Computed values

With r²SCAN+U, we obtain for Sr₃V(BO₃)₃ (R3̄, #148) an effective density of valence states at 300 K of 1.8e+21 per cm³, a distance to the next valence band of its spin of 0.00 eV and a distance to the valence top of the other spin of 1.56 eV.
Calculations on Ta₂As₂P (Cm, #8) with AM05 yield a density of states within about 0.2 eV of the Fermi level of 0.573 states/eV per atom.
With r2SCAN, we obtain for Be/Ga₂AsSb(001) an interface energy of 1.43 J/m².
Calculations on RuAu2O2F4 (C2/m) with r2SCAN (remark: doubtful: it relaxed to a cell whose proportions differ from the given one's by over 8%) yield an electron effective mass of 0.96 m_e.
With r²SCAN+rVV10 with HSE06 band edges, we obtain for the PdSe₂(001) (Pbca)/SiGe(110) (F4̄3m) heterojunction a valence offset (film less substrate) of 0.36 eV.
With DD-RSH-CAM, we obtain for zirconium replacing dysprosium in RbDyS₂ (R3̄m, #166) (remark: further charges may be stable; 4f levels left out) a transition level above valence band (+1/0) of 3.16 eV, a transition level below conduction band (+1/0) of 0.79 eV, a transition level above valence band (0/-1) of 3.86 eV and a transition level below conduction band (0/-1) of 0.09 eV.
Calculations on TaMnCo₂Sb₂ (I4̄2d, #122) with r2SCAN yield a formation energy of -0.27 eV/atom.
With r²SCAN + SOC, we obtain for FeCo5Ni2 (I4/mmm) an orbital moments (spins along c, Ni) of 0.039 μB and an orbital moments (spins along a, Ni) of 0.043 μB.
Calculations on BaCu₁₂Si₆ (R3̄m, #166) with r2SCAN yield a formation energy of -0.10 eV/atom.
Calculations on Pd4AuZn3 (P4/mmm) with r2SCAN yield a reflectance (450 nm) of 55 %, a reflectance (550 nm) of 56 %, a reflectance (633 nm) of 60 % and a reflectance (650 nm) of 61 %.
Calculations on Y₄AsSbBi₂ (P2/m, #10) (constrained to the Sc₄AsSbBi₂ lattice) with TM yield a density of states within about 0.2 eV of the Fermi level of 0.158 states/eV per atom.
Calculations on a nitrogen self-interstitial in Sr(SCN)₂ (C2/c, #15) with r²SCAN with HSE06 band edges yield a transition level above valence band (-2/-3) of 4.28 eV and a transition level below conduction band (-2/-3) of 0.73 eV.
Calculations on InSe(0001) (P6̄m2) on top of BaSiF₆(112̄0) (R3̄m) with r²SCAN+rVV10 yield a work of separation of 0.192 J/m², a shortest distance across of 2.98 Å and an interface dipole of -0.0812 eV.
Calculations on BaCuBS3 (C2/m) with r2SCAN yield an elastic constant (C46) of -1.0 GPa.
With r²SCAN+U, we obtain for CsCeF₄ (Pnma, #62) a mean Bader charge (Cs) of 0.91 e, a mean Bader charge (Ce) of 2.36 e and a mean Bader charge (F) of -0.82 e.
Calculations on Y3Co2Ga (P4/mmm) (-1.5% biaxial strain in the (001) plane) with r²SCAN+rVV10 (remark: doubtful) yield a magnetic moment of 0.23 μB/atom.